Simulation summary

- ZnMg2O3 (#139), +1.2% [110] uniaxial strain: rigid-ion Morse (force field) E(ε) − E(0) 0.955 meV per atom, uniaxial stress (+ tensile, − compressive) 2.663 GPa
- Y2Cu (Pnma): r2SCAN Y 4d partial density of states at the Fermi level per eV per Y atom 0.93, Cu 3d partial density of states at the Fermi level per eV per Cu atom 0.080
- Pa4Li3KO12 (#204): r2SCAN theoretical E_g 3.54 eV
- rubidium arsenide (#194): r²SCAN+rVV10 formation energy relative to the convex hull 0.0 meV per atom, cohesive energy E_c 1.81 eV/atom, mass per unit volume 3.30 g cm⁻³
- WFePt4 (P4/mmm): r2SCAN size of the spin moment per iron atom with spin-orbit interaction included 3.33 μB
- ReCrSrO6(10-12) surface (#149): r2SCAN (remark: may be polar) specific surface energy 0.94 J/m2
- RhLaS3 (#62): r²SCAN+rVV10 mean atomic volume 19.3 Å³/atom
- film of V3Si(110) on BAsO4(100): r²SCAN+rVV10 with HSE06 band edges (remark: this method failed a lab check: a barrier's change between two metals on one substrate) Schottky barrier Φ_n 1.86 eV, Schottky barrier Φ_p 4.88 eV
- diyttrium carbide electride: PBEsol density of electronic states g(E) within roughly 0.2 eV on either side of the Fermi level 0.930 states/eV per atom, average Fermi velocity 2.275 10⁵ m/s
- Ti(10-11)/Zn2SnO4(101) [spinel (111)] stack: r²SCAN+rVV10 (remark: this method failed a lab check: work of separation) separation work 3.13 J/m2
- ZrSr2F8 (#121): r2SCAN (remark: has imaginary modes; without LO-TO splitting) ω_max(Γ) 582 cm^-1
- Al6Sr2O11 (#58): r2SCAN rigidity modulus 71 GPa, E-modulus 178 GPa
- ZnAg2SiSe4 (#82), Al_Zn center: HSE06 ε(1+/0) − E_v 1.95 eV, donor ionization energy (1+/0) 0.02 eV
- cubic indium oxide, (Mo_In + Zn_In) complex: HSE06 binding energy E_b for (Mo_In–Zn_In)^{2+} from Mo_In^{3+} + Zn_In^{1-} (positive = bound) 1.39 eV, binding energy E_b for (Mo_In–Zn_In)^{1+} from Mo_In^{2+} + Zn_In^{1-} (positive = bound) 1.03 eV
- Fe3GeC (#15): r2SCAN total magnetic moment per atom 0.00 Bohr magnetons per atom
- NbLi7O6 (#146): r2SCAN stiffness matrix element C11 170 GPa, stiffness matrix element C12 62.7 GPa, stiffness matrix element C13 65.6 GPa, stiffness matrix element C33 189 GPa, stiffness matrix element C44 79.8 GPa, stiffness matrix element C14 9.5 GPa
- Cu7Rh3(110) surface (#12), t_film = 14.1 Å: PET-OMat-S (machine-learned potential) specific surface energy 1.86 J/m2
- V2TiTe6 (#12): r²SCAN + SOC μ_orb of V (spins ∥ b) -0.017 μB
- Be5Au deposited on H-terminated diamond(110): r2SCAN specific interfacial energy 0.73 J/m2
- IrCo2(100) surface (#8), outermost layer a half-occupied layer of Ir, subsurface Co and Ir: r2SCAN work function Φ 4.92 eV
- Al2BAs3 (#44), sheared by +1.5% between the [001] and [100] axes: PBEsol (remark: doubtful) low-frequency dielectric constant 12.2
- CdSe (P63mc), F on Se's site, site 2b at 1/3 2/3 0.44, in the growth that favours it most: r²SCAN+rVV10 with HSE06 band edges formation energy (charge +1, Fermi level at VBM) -0.13 eV, formation energy (charge 0, Fermi level at VBM) 1.40 eV, formation energy (charge -1, Fermi level at VBM) 3.06 eV
- PuScO5 (#15): r2SCAN theoretical smallest direct gap 1.75 eV, theoretical band gap including spin-orbit coupling 1.37 eV
- potassium hexaiodotellurate (#14), self-localized electron: r²SCAN+rVV10 polaron self-trapping energy 0.26 eV, trap level below the conduction band edge 0.94 eV, lattice distortion energy 0.68 eV